| Compound | Symmetry | Method | Result |
|---|---|---|---|
| La2Pt4AgAl3 | P-4m2 | r²SCAN | resistivity × MFP, worst axis 34.7 ×10⁻¹⁶ Ω m² |
| Y3FeGa3Sn2 | P-62m | r²SCAN | resistivity × MFP, worst axis 80.6 ×10⁻¹⁶ Ω m² |
| Nb2Cr3Ru | P6_3/mmc | r²SCAN | resistivity × MFP, worst axis 26.8 ×10⁻¹⁶ Ω m² |
| Ta2NbRh3 | P4/mmm | r²SCAN | resistivity × MFP, worst axis 7.61 ×10⁻¹⁶ Ω m² |
| Zr3NiIr2InGa2 | Amm2 | r²SCAN | resistivity × MFP, worst axis 70.8 ×10⁻¹⁶ Ω m² |
| La4Ru2Sn | Cc | r²SCAN | resistivity × MFP, worst axis 149 ×10⁻¹⁶ Ω m² |
| La9In4 | I4/m | r²SCAN | resistivity × MFP, worst axis 38.1 ×10⁻¹⁶ Ω m²; spin polarization of the current -12 % |
| Ta6MnAl6 | R-3m | r²SCAN | resistivity × MFP, worst axis 48.2 ×10⁻¹⁶ Ω m² |
| ZrNb2Te6 | C2/m | r²SCAN+rVV10 | resistivity × MFP, worst axis 195 ×10⁻¹⁶ Ω m² |
| Mg2RhIn2 | Ibam | r²SCAN | resistivity × MFP, worst axis 19.5 ×10⁻¹⁶ Ω m² |
| TaMnNi2 | P4/mmm | r²SCAN | resistivity × MFP, worst axis 14.3 ×10⁻¹⁶ Ω m²; spin polarization of the current -64 % |
| YNi4Rh2 | I4/mmm | r²SCAN | resistivity × MFP, worst axis 17.5 ×10⁻¹⁶ Ω m² |
| ZrTi4In | Cmmm | r²SCAN | resistivity × MFP, worst axis 35.2 ×10⁻¹⁶ Ω m² |
| Ta6Nb5W | Immm | r²SCAN | resistivity × MFP, worst axis 6.60 ×10⁻¹⁶ Ω m² |
| Pt6B | C2/c | r²SCAN | resistivity × MFP, worst axis 8.73 ×10⁻¹⁶ Ω m² |
| GaRh2O6 | P4_2/mnm | r²SCAN | resistivity × MFP, worst axis 111 ×10⁻¹⁶ Ω m² |
| Sc6Fe2Ag | Immm | r²SCAN | resistivity × MFP, worst axis 33.5 ×10⁻¹⁶ Ω m²; spin polarization of the current 23 % |
| FeNi | C2/m | r²SCAN | resistivity × MFP, worst axis 14.4 ×10⁻¹⁶ Ω m²; spin polarization of the current 50 % |
| YScMg2Pd4 | R-3m | r²SCAN | resistivity × MFP, worst axis 10.8 ×10⁻¹⁶ Ω m² |
| PdCu5 | C2/m | r²SCAN | resistivity × MFP, worst axis 9.78 ×10⁻¹⁶ Ω m² |
| BaOsH9 | P6_3/mmc | r²SCAN | resistivity × MFP, worst axis 198 ×10⁻¹⁶ Ω m² |
| Nb2Cu3Zn | P6_3/mmc | r²SCAN | resistivity × MFP, worst axis 20.1 ×10⁻¹⁶ Ω m²; spin polarization of the current 1 % |
| TaV | P63/mmc | r²SCAN | resistivity × MFP, worst axis 28.9 ×10⁻¹⁶ Ω m² |
| Y3Pt4Ge4 | Immm | r²SCAN | resistivity × MFP, worst axis 37.1 ×10⁻¹⁶ Ω m² |
| NiPt2In4 | R-3m | r²SCAN | resistivity × MFP, worst axis 11.3 ×10⁻¹⁶ Ω m² |
| FeNi5Ir2 | Pbam | r²SCAN | resistivity × MFP, worst axis 9.92 ×10⁻¹⁶ Ω m²; spin polarization of the current 55 % |
| Sc5Ga5Al2 | C2/m | r²SCAN | resistivity × MFP, worst axis 30.7 ×10⁻¹⁶ Ω m² |
| Ba2Mg5In3 | Ibam | r²SCAN | resistivity × MFP, worst axis 39.8 ×10⁻¹⁶ Ω m² |
| TaNb14Pd | Cmmm | r²SCAN | resistivity × MFP, worst axis 9.85 ×10⁻¹⁶ Ω m² |
| La5GeBi4 | I4/m | r²SCAN+rVV10 | resistivity × MFP, worst axis 36.2 ×10⁻¹⁶ Ω m² |
| La5Ti2O12 | C2/m | r²SCAN | resistivity × MFP, worst axis 178 ×10⁻¹⁶ Ω m²; spin polarization of the current -98 % |
| V2MoMn3B4 | Amm2 | r²SCAN | resistivity × MFP, worst axis 25.8 ×10⁻¹⁶ Ω m²; spin polarization of the current -26 % |